Simulation summary

Compound; Symmetry; Functional; Remark; Result
FeNbTe2; P3m1; r2SCAN+rVV10; -; "ρ 6.83 g/cc; energy above the lowest-energy combination of other phases 109 meV/atom; cohesive energy Ec 4.48 eV atom⁻¹; total DOS at the Fermi energy 0.17 per eV per atom"
CsAu; Pm-3m; DFT (PBEsol); -; bulk modulus 15 GPa
Lu2InN3; P-3m1; G0W0 with the Wannier-Mott model (from r2SCAN); with the Wannier-Mott model standing in for that equation, estimated for the indirect exciton, with the direct one at 3.05 eV; computed optical gap E_opt from G_0W_0 plus the Bethe-Salpeter equation 2.15 eV
Au2BaSi2Sr; No. 187; DFT (r2SCAN); -; heat of formation -0.68 eV atom⁻¹